HSE06 gives BaSiN2 (space group Cmce, #64) a cell volume V of 484.6 Å³ and a number of formula units Z of 8. r2SCAN+rVV10+SOC gives Zr2MoRh (space group Fm-3m) a cell volume V of 283.3 Å³, a number of atoms in the cell of 16 and a volume per atom of 17.71 Å³. PBEsol gives Sr6TaSe8 (space group Fm-3m, #225) a cell volume V (Z = 4) of 1819 Å³. r2SCAN predicts that Ti3Mo3Ge2C (space group P-62m, #189) has a cell volume V of 128.1 Å³ and a number of atoms in the cell of 9.